First-principles data

Q: What does r2SCAN give for the (20-25) surface of ilmenite-type CuVO3 (R-3)?
A: The surface energy is 0.61 J m⁻².